Computed values

| Crystal | Symmetry | Theory | Volume of the conventional unit cell [Å³] | Number of formula units Z | Volume per atom [Å³] |
|---|---|---|---|---|---|
| orthorhombic GePd₃Sr | Imma | GGA-PBEsol | 406.6 | 4 | 20.33 |